{"formula": "Si: the Si(001) surface with 1 B, 2 Cl and 1 H added, structure 5feb51", "xc": "PBEsol", "E_rel (start = 0) [eV]": 0.44}